DFT results

- La$_2$AlSi$_2$ (space group Pbam, #55): r²SCAN DOS at E$_F$ 0.39 per eV per atom
- MgAg$_4$Zn$_4$ (space group I4/mmm, #139): r²SCAN G-modulus 24.4 GPa, Young modulus 67.3 GPa, lateral contraction ratio ν 0.38, calculated density 8.30 g/cm^3, K 93.3 GPa, universal anisotropy 5.2
- 1L MoSe$_2$ on a HfTe$_2$ electrode: r2SCAN+rVV10 with HSE06 band edges (remark: this method failed a lab check: a barrier's change between two contacts, against spectra) n-type barrier height 1.043 eV, p-type barrier height 0.762 eV
- Rb$_2$KDyF$_6$ (space group P2$_1$/c, #14): r²SCAN nearest-neighbour Dy–F distance 2.17 Å, nearest-neighbour K–F distance 2.59 Å, nearest-neighbour Rb–F distance 2.80 Å